DFT results

HSE06 with r²SCAN's spin-orbit shift predicts that GaS/MoSi<sub>2</sub>N<sub>4</sub> bilayer has a computed band gap E<sub>g</sub> of MoSi<sub>2</sub>N<sub>4</sub> of 2.40 eV and a computed band gap E<sub>g</sub> of GaS of 3.30 eV.